DFT results

Task: estimate the BEEF-vdW result for WMo₂STe₄Se (Cm).
Answer: hole effective mass mh* harmonically averaged over directions 1.701 m_e and E_mix (ref. WMo₂SSe₅ and WMo₂STe₅, both Cm) 5.085 meV atom⁻¹

Q: What does WC give for ZrNbAl₆ (Cmmm)?
A: The density of electronic states g(E) within roughly 0.2 eV on either side of the Fermi level is 0.274 states/eV per atom.

Task: estimate the HSEsol result for L12 YbIn₃.
Answer: ΔHf -0.41 eV/atom

Task: estimate the r2SCAN shifted to the HSE06 gap result for Rb₂KRuOF₅ (I4mm).
Answer: zero-frequency electronic refractive index 1.56, optical dielectric constant 2.44, refractive index at 589 nm 1.58, birefringence Δn at long wavelengths 0.142, 589 nm birefringence 0.160 and Abbe coefficient 44

Task: estimate the DFT-r2SCAN result for Eu2ThH8 (Immm).
Answer: electron DOS mass mde 5.2 m_e, effective conduction band density of states (300 K) 3e+20 per cm³, ΔE to next CB (same spin) 0.00 eV, effective hole mass 15 m_e, density of states effective mass of holes 6.6 m_e and 300 K effective density of valence-band states NV 4.3e+20 per cm³

Q: What does DFT-HSE06 give for P substituting for Zn in chalcopyrite ZnGeAs2 (I-42d) (1 in 16) (remark: doubtful: it includes the strain energy of another functional's geometry)?
A: The substitution energy is 3.56 eV.

Task: estimate the DFT-HSE06 result for BaTb₂ZnO₅ (Pnma) (remark: 4f levels left out).
Answer: theoretical Eg^dir 4.63 eV

Task: estimate the r2SCAN+rVV10 result for RbRhNpS₃ (P2₁/m).
Answer: magnetic moment 0.00 μB/atom

Q: What does DFT-r2SCAN give for CdZn₃O₄ (Pmn2₁) (remark: signs depend on the cell's orientation)?
A: The second-order NLO tensor element d33 is 46.4 pm/V, the second-order NLO tensor element d31 is -21.1 pm/V and the second-order NLO tensor element d32 is -21.1 pm/V.

Q: What does r2SCAN+rVV10 and r2SCAN give for HgZnSe₂ (Pmn2₁)?
A: The ⟨ε∞⟩ is 9.09.

Q: What does DFT-r2SCAN give for Ba₂HgZnO₂Se₂ (P3m1)?
A: The average electron effective mass is 0.22 m_e.

Q: What does DFT-r2SCAN give for NiAuAl₂ (P4/mmm)?
A: The hyperbolic window width is 0.00 eV and the average imaginary part of the interband relative permittivity (800–2500 nm) is 17.